Simulation summary

r2SCAN+rVV10 with HSE06 band edges predicts that a sulfur monovacancy in AgInSeS (I2₁2₁2₁) (growth conditions giving the lowest defect formation energy) (remark: further charges may be stable) has a ΔE_f(q = +2) with the Fermi energy at the VBM of 1.05 eV, a ΔE_f(q = 0) with the Fermi energy at the VBM of 1.60 eV and a ΔE_f(q = -1) with the Fermi energy at the VBM of 2.92 eV. r2SCAN with HSE06 band edges predicts that Hf vacancy in HfZrO4 (P-4m2) (in the growth that favours it most) has a ΔE_f(q = -4) with the Fermi energy at the VBM of 12.79 eV. r2SCAN+rVV10 with HSE06 band edges predicts that F on O's site in SrBi2O4 (C2/m) (site 4i at 0.33 0 0.58, in the growth that favours it most) has a ΔE_f(q = +1) with the Fermi energy at the VBM of -1.79 eV, a ΔE_f(q = 0) with the Fermi energy at the VBM of 1.46 eV and a ΔE_f(q = -1) with the Fermi energy at the VBM of 4.50 eV. r2SCAN with HSE06 band edges gives a lithium interstitial in α-potassium hydrogen difluoride (growth conditions giving the lowest defect formation energy) a ΔE_f(q = +1) with the Fermi energy at the VBM of -3.47 eV and a ΔE_f(q = 0) with the Fermi energy at the VBM of 5.71 eV. r2SCAN+rVV10 with HSE06 band edges gives a tellurium monovacancy in Te₂Se (P6₃mc) (2a site, fractional coordinates 0, 0, 0, growth limit where the defect forms most readily) (remark: From another starting structure this defect rearranged the whole cell, so a lower form exists, its energies are upper limits, and its levels may be wrong) a ΔE_f(q = -2) with the Fermi energy at the VBM of 2.01 eV. r2SCAN with HSE06 band edges gives La on Ca's site in Na2CaZrSi2O7F2 (P21/c) (in the growth that favours it most) (remark: further charges may be stable) a ΔE_f(q = +1) with the Fermi energy at the VBM of -4.30 eV and a ΔE_f(q = 0) with the Fermi energy at the VBM of 0.91 eV. r2SCAN with HSE06 band edges gives Ag vacancy in Ag3BiO3 (I41) (site 8b at 0.03 0.59 0.12, in equilibrium with the phases into which the crystal would decompose) (remark: further charges may be stable) a ΔE_f(q = +1) with the Fermi energy at the VBM of 1.48 eV, a ΔE_f(q = 0) with the Fermi energy at the VBM of 0.96 eV and a ΔE_f(q = -1) with the Fermi energy at the VBM of 1.21 eV. r2SCAN+rVV10 with HSE06 band edges predicts that P on S's site in Rb2S2 (P-62m) (site 4h at 1/3 2/3 0.18, in the growth that favours it most) has a ΔE_f(q = +1) with the Fermi energy at the VBM of 2.69 eV, a ΔE_f(q = 0) with the Fermi energy at the VBM of 2.80 eV and a ΔE_f(q = -1) with the Fermi energy at the VBM of 4.61 eV. r2SCAN with HSE06 band edges gives boron substituting for silicon in Ag₄SiO₄ (silver orthosilicate) (P4₂/n) (reservoirs: phases into which the host would decompose) (remark: further charges may be stable) a ΔE_f(q = -1) with the Fermi energy at the VBM of 1.59 eV. r2SCAN with HSE06 band edges gives antimony substituting for aluminum in 2H-aluminum nitride (growth conditions giving the lowest defect formation energy) a ΔE_f(q = -4) with the Fermi energy at the VBM of 26.72 eV. r2SCAN with HSE06 band edges predicts that germanium substituting for antimony in half-Heusler HfCoSb (growth conditions giving the lowest defect formation energy) has a ΔE_f(q = 0) with the Fermi energy at the VBM of 0.89 eV and a ΔE_f(q = -1) with the Fermi energy at the VBM of 0.92 eV. r2SCAN with HSE06 band edges predicts that carbon substituting for phosphorus in GaAlP₂ (R3m) (3a site, fractional coordinates 0, 0, 0.12, growth limit where the defect forms most readily) has a ΔE_f(q = -1) with the Fermi energy at the VBM of 2.16 eV. r2SCAN with HSE06 band edges gives Ta on In's site in Sr2InTaO6 (P21/c) (in the growth that favours it most) (remark: further charges may be stable) a ΔE_f(q = +2) with the Fermi energy at the VBM of -6.91 eV, a ΔE_f(q = +1) with the Fermi energy at the VBM of -2.11 eV, a ΔE_f(q = 0) with the Fermi energy at the VBM of 2.83 eV and a ΔE_f(q = -1) with the Fermi energy at the VBM of 7.98 eV. r2SCAN+rVV10 with HSE06 band edges gives nitrogen substituting for selenium in La₃CuSiSe₇ (P6₃) (Wyckoff 6c, x = 0.11, y = 0.58, z = 0.73, in the chemical potential limit that most favors the defect) (remark: further charges may be stable) a ΔE_f(q = +1) with the Fermi energy at the VBM of 3.00 eV, a ΔE_f(q = 0) with the Fermi energy at the VBM of 2.93 eV and a ΔE_f(q = -1) with the Fermi energy at the VBM of 3.43 eV. r2SCAN with HSE06 band edges predicts that lead substituting for bismuth in Bi₂W₂O₉ (Pbcn) (growth conditions giving the lowest defect formation energy) has a ΔE_f(q = 0) with the Fermi energy at the VBM of 1.62 eV and a ΔE_f(q = -1) with the Fermi energy at the VBM of 2.62 eV. r2SCAN+rVV10 with HSE06 band edges predicts that carbon substituting for antimony in RbSb₂ (C2/m) (4i site at (0.1, 0, 0.61), under the growth conditions most favorable for the defect) has a ΔE_f(q = +1) with the Fermi energy at the VBM of 3.44 eV, a ΔE_f(q = 0) with the Fermi energy at the VBM of 3.53 eV and a ΔE_f(q = -1) with the Fermi energy at the VBM of 4.07 eV. r2SCAN+rVV10 with HSE06 band edges gives carbon substituting for nitrogen in Ba₃Sr₃Sb₂N₂ (P6₃/mmc) (growth conditions giving the lowest defect formation energy) a ΔE_f(q = 0) with the Fermi energy at the VBM of 1.97 eV and a ΔE_f(q = -1) with the Fermi energy at the VBM of 2.80 eV. r2SCAN+rVV10 with HSE06 band edges gives a hydrogen interstitial in alpha-germanium selenide (Pnma) (growth conditions giving the lowest defect formation energy) a ΔE_f(q = +1) with the Fermi energy at the VBM of 0.70 eV and a ΔE_f(q = -1) with the Fermi energy at the VBM of 2.44 eV. r2SCAN+rVV10 with HSE06 band edges predicts that an aluminum-on-magnesium antisite in Mg₂Al₂Se₅ (P3̄m1) (growth conditions giving the lowest defect formation energy) (remark: further charges may be stable) has a ΔE_f(q = +1) with the Fermi energy at the VBM of -1.37 eV. r2SCAN with HSE06 band edges gives silicon substituting for boron in chalcopyrite CuBSe₂ (I4̄2d) (growth conditions giving the lowest defect formation energy) a ΔE_f(q = +1) with the Fermi energy at the VBM of 0.56 eV, a ΔE_f(q = 0) with the Fermi energy at the VBM of 2.45 eV, a ΔE_f(q = -1) with the Fermi energy at the VBM of 3.76 eV, a ΔE_f(q = -2) with the Fermi energy at the VBM of 6.62 eV and a ΔE_f(q = -3) with the Fermi energy at the VBM of 9.19 eV. r2SCAN+rVV10 with HSE06 band edges gives Mg on Li's site in LiNbCl6 (R-3) (in the growth that favours it most) (remark: further charges may be stable; The perfect crystal gains by a distortion that a defect or a carrier set off in another calculation, so it is probably unstable at 0 K, and these numbers are for the undistorted form) a ΔE_f(q = +1) with the Fermi energy at the VBM of -2.27 eV and a ΔE_f(q = 0) with the Fermi energy at the VBM of 0.35 eV. r2SCAN with HSE06 band edges gives a phosphorus-on-boron antisite in B₂AsP (P4̄m2) (growth conditions giving the lowest defect formation energy) a ΔE_f(q = +2) with the Fermi energy at the VBM of 2.05 eV, a ΔE_f(q = +1) with the Fermi energy at the VBM of 3.00 eV, a ΔE_f(q = 0) with the Fermi energy at the VBM of 4.53 eV and a ΔE_f(q = -1) with the Fermi energy at the VBM of 6.83 eV. r2SCAN+rVV10 with HSE06 band edges gives erbium substituting for cadmium in CsCdAsSe₃ (P2₁/c) (growth conditions giving the lowest defect formation energy) a ΔE_f(q = +1) with the Fermi energy at the VBM of -0.21 eV, a ΔE_f(q = 0) with the Fermi energy at the VBM of 1.57 eV and a ΔE_f(q = -1) with the Fermi energy at the VBM of 3.07 eV. r2SCAN+rVV10 with HSE06 band edges predicts that a tellurium monovacancy in AgBiSnTe₃ (P2₁/m) (2e (0.73, 0.25, 0.98), under optimal growth conditions for forming this defect) (remark: further charges may be stable; By its imaginary polar vibration the perfect crystal would distort at 0 K, and these numbers are for the undistorted form) has a ΔE_f(q = +2) with the Fermi energy at the VBM of 0.12 eV and a ΔE_f(q = 0) with the Fermi energy at the VBM of 1.19 eV.